DFT results

Calculations on a La dopant on a Sr site in Sr2ScTaO6 (P2_1/c, No. 14) (under the most favorable growth conditions for the defect) with r2SCAN with HSE06 band edges (remark: further charges may be stable) yield a formation energy (EF = Eg/2) of -1.70 eV.